According to r2SCAN, Ba3SrAsBiO (space group Imm2) has a volume of the unit cell (14 atoms) of 476.9 Å³ and a volume per atom of 34.06 Å³.

At the r2SCAN+rVV10 level, Zr2NiS4 (space group Cm) shows a volume of the unit cell (14 atoms) of 267.0 Å³ and a volume per atom of 19.07 Å³.